Simulation summary

chalcopyrite ZnSnAs2 (space group I-42d) / r2SCAN+rVV10 / mean CLTE (1000 K): 7.1 ppm/°C / mean CLTE (1300 K): 7.1 ppm/°C